| compound | space group | method | remark | result |
|---|---|---|---|---|
| Au2AgBi3In2 | C222, orthorhombic | SevenNet-l3i5 (machine-learned potential) | doubtful: it relaxed to a cell whose proportions differ from the given one's by over 8% | volume of the unit cell (16 atoms) 416.3 Å³ |
| cubic spinel NiRh2O4 | - | DFT (PBE) | - | unit cell volume 624.4 Å³; number of atoms in the cell 56 |
| URh2Ge2 | I4/mmm | MACE-MPA-0 (machine-learned potential) | - | conventional cell volume (Z = 2) 177.5 Å³; volume per atom 17.75 Å³ |
| TlLaTiO4 | P4/nmm, tetragonal | r2SCAN+rVV10 | - | cell volume V 208.0 Å³; number of formula units Z 2; volume per atom 14.86 Å³ |
| MgAl6As4Te4 | F-43m, cubic | HSE06 hybrid DFT | - | unit cell volume 1616 Å³; number of formula units Z 4 |
| MgCdSi2Sb4 | I-4, tetragonal | AM05 | - | unit cell volume 482.2 Å³; number of atoms in the cell 16; volume per atom 30.13 Å³ |
| Ru | Fm-3m, cubic | DFT (PBEsol) | - | volume of the conventional unit cell 53.50 Å³; number of atoms in the cell 4; volume per atom 13.38 Å³ |
| HfTi2O6 | C2, monoclinic | DFT (PBEsol) | - | volume of the conventional unit cell (Z = 2) 225.5 Å³ |
| PbSc2NbO6 | R32, rhombohedral | MACE-MPA-0 (machine-learned potential) | - | unit cell volume (hexagonal axes, Z = 3) 400.6 Å³ |
| Ni5Zr3Te6 | P1, triclinic | r2SCAN+rVV10 | - | unit cell volume (Z = 1) 313.2 Å³ |
| Cd3Zn2SSe4 | R3m, rhombohedral | r2SCAN meta-GGA | - | volume of the conventional unit cell (hexagonal axes) 769.1 Å³; number of formula units Z 3 |
| Al2S3 | I41md, tetragonal | PET-OMat-S+D3(BJ) (machine-learned potential) | - | cell volume V (Z = 4) 464.2 Å³ |